DFT results

Calculations on rhombohedral Sc5AgSeS7 (R3m) with N12 yield a volume of the unit cell (hexagonal axes, 42 atoms) of 903.4 Å³.
With r2SCAN, we obtain for monoclinic intermetallic CaGaAl (C2/m) a cell volume V of 259.3 Å³ and a number of atoms in the cell of 12.
Calculations on orthorhombic intermetallic Ti3MoGa2 (Cmmm) with r2SCAN-L yield a unit cell volume of 187.6 Å³ and a number of formula units Z of 2.
With GAM, we obtain for monoclinic In3AlP3Sb (Cm) a cell volume of 435.5 Å³ and a number of formula units Z of 2.
Calculations on Au3SnBi3 (R-3) with r2SCAN+rVV10 yield a unit-cell volume (hexagonal axes, Z = 6) of 1095 Å³.
With r2SCAN+D4, we obtain for hexagonal iodine monochloride (P63/m) a unit-cell volume (12 atoms) of 476.9 Å³.
Calculations on L21 Ru2MnSn with r2SCAN yield a cell volume V of 239.0 Å³, a number of atoms in the cell of 16 and a volume per atom of 14.94 Å³.
With r2SCAN, we obtain for rhombohedral barium hafnium bismuth oxide (Ba2HfBiO6) (R-3) a unit-cell volume (hexagonal axes, 30 atoms) of 467.3 Å³.
Calculations on triclinic intermetallic Cu2Ag2Al3 (P1) with r2SCAN+SOC yield a unit-cell volume (Z = 1) of 102.4 Å³.
Calculations on trigonal intermetallic MoW2 (P-3m1) with PBE yield a conventional cell volume of 48.17 Å³ and a number of atoms in the cell of 3.
Calculations on tetragonal intermetallic Zr5Ga3 (I4/mcm) with PBEsol yield a unit cell volume (Z = 4) of 619.1 Å³.
Calculations on monoclinic Cu2ZnSiS3Te (Cm) with LDA yield a unit cell volume of 303.5 Å³ and a number of formula units Z of 2.
With MACE-MPA-0+D3(BJ) (machine-learned potential), we obtain for monoclinic calcium aluminum gallium oxide (Ca4Al3GaO10) (Cm) a unit cell volume of 414.8 Å³ and a number of atoms in the cell of 36.
Calculations on rhombohedral In4AlPSb4 (R3m) with PET-OMat-S (machine-learned potential) yield a unit-cell volume (hexagonal axes) of 994.3 Å³, a number of formula units Z of 3 and a volume per atom of 33.14 Å³.
With r2SCAN+rVV10, we obtain for trigonal barium cadmium telluride (BaCd3Te4) (P3121) a unit-cell volume (Z = 3) of 876.0 Å³.
Calculations on monoclinic Ge3Sn3N8 (C2) with PBEsol yield a unit cell volume of 361.2 Å³ and a number of atoms in the cell of 28.